Q: What does DFT-r2SCAN give for Tl2WBr6 (#225)?
A: The cell volume V (36 atoms) is 1106 Å³ and the volume per atom is 30.72 Å³.

Q: What does DFT-r2SCAN give for Au2P5 (C2/m)?
A: The cell volume V is 551.6 Å³ and the number of atoms in the cell is 28.

Task: estimate the DFT-PBEsol result for NaCl-type GdN.
Answer: cell volume V 119.3 Å³, number of formula units Z 4 and volume per atom 14.91 Å³

Task: estimate the SevenNet-0+D3(BJ) (machine-learned potential) result for ordered GaAs0.25Sb0.75 (#38).
Answer: cell volume V (16 atoms) 434.9 Å³

Q: What does r2SCAN+rVV10 give for La6Ge2SbSe3 (#12)?
A: The cell volume V (24 atoms) is 728.4 Å³ and the volume per atom is 30.35 Å³.

Q: What does PET-OMat-S+D3(BJ) (machine-learned potential) give for MgZn3O4 (#25)?
A: The cell volume V is 96.54 Å³ and the number of formula units Z is 1.

Q: What does DFT-PBEsol give for VMnFe4 (#186) (remark: doubtful)?
A: The cell volume V (12 atoms) is 134.7 Å³.

Q: What does DFT-HSE06 give for Ag2Ga2SSe3 (#5)?
A: The cell volume V is 387.7 Å³, the number of formula units Z is 2 and the volume per atom is 24.23 Å³.

Task: estimate the DFT-r2SCAN result for VReSi4 (#11).
Answer: cell volume V (12 atoms) 160.3 Å³

Q: What does DFT-r2SCAN give for KNaOs2O6 (#74)?
A: The cell volume V is 540.8 Å³, the number of formula units Z is 4 and the volume per atom is 13.52 Å³.

Q: What does r2SCANh give for MgBe2H6 (#5)?
A: The cell volume V (18 atoms) is 168.5 Å³ and the volume per atom is 9.360 Å³.

Q: What does DFT-PBE give for NiCoO2 (#166)?
A: The cell volume V (hexagonal axes, Z = 3) is 117.6 Å³.

Q: What does HSE06+D3 give for C16H2Br2F10N4 (#2)?
A: The cell volume V is 433.1 Å³ and the number of atoms in the cell is 34.

Task: estimate the DFT-PBE result for CaZn2Ga2 (#129).
Answer: cell volume V 195.2 Å³, number of formula units Z 2 and volume per atom 19.52 Å³

Q: What does DFT-HSE06 give for wurtzite CdTe?
A: The cell volume V is 141.5 Å³ and the number of atoms in the cell is 4.

Task: estimate the DFT-r2SCAN result for Ba2Sc2O5 (#98).
Answer: cell volume V 572.0 Å³ and number of formula units Z 4

Q: What does DFT-r2SCAN give for CeCuSn (P63mc)?
A: The cell volume V (Z = 2) is 142.1 Å³.

Q: What does DFT (LDA) give for InTe (#12)?
A: The cell volume V is 240.7 Å³ and the number of atoms in the cell is 8.

Task: estimate the DFT (LDA) result for Ni3Al7 (Im-3m).
Answer: cell volume V (40 atoms) 561.5 Å³

Task: estimate the DFT-r2SCAN result for Sc2Co3Cu3Au (#8).
Answer: cell volume V 251.0 Å³ and number of formula units Z 2

Task: estimate the DFT-PBEsol result for SnGeAs2 (I-42d).
Answer: cell volume V 383.2 Å³ and number of atoms in the cell 16

Task: estimate the DFT-HSE06 result for Cs2Zn2O3 (#12).
Answer: cell volume V 375.3 Å³ and number of formula units Z 2

Task: estimate the mBEEF result for WP (#194).
Answer: cell volume V (8 atoms) 111.8 Å³ and volume per atom 13.98 Å³

Task: estimate the PET-MAD-S 1.6 (machine-learned potential) result for Ba3Al2Sn2 (#71).
Answer: cell volume V 503.3 Å³ and number of formula units Z 2

Q: What does optB88-vdW give for ScSbSTe2 (#160)?
A: The cell volume V (hexagonal axes, 15 atoms) is 428.5 Å³.

Task: estimate the r2SCAN+U result for Rb3MgMn2F9 (#164).
Answer: cell volume V (15 atoms) 218.7 Å³

Task: estimate the PBE+D3(BJ) result for TaWS2Se2 (#156).
Answer: cell volume V (Z = 1) 115.8 Å³

Q: What does PET-OMat-S (machine-learned potential) give for NbSi4GeC4 (#8)?
A: The cell volume V is 257.6 Å³ and the number of atoms in the cell is 20.

Q: What does r2SCAN+rVV10 give for cubic CsGeCl3 (#221)?
A: The cell volume V is 143.4 Å³, the number of atoms in the cell is 5 and the volume per atom is 28.68 Å³.

Q: What does DFT-r2SCAN give for GeSb2Te4 (#119)?
A: The cell volume V (14 atoms) is 445.3 Å³ and the volume per atom is 31.80 Å³.

Q: What does DFT-PBE give for ScZn5 (P6/mmm)?
A: The cell volume V (Z = 1) is 97.53 Å³.

Task: estimate the DFT-PBEsol result for Mg4N2ClI (#166).
Answer: cell volume V (hexagonal axes) 373.3 Å³ and number of formula units Z 3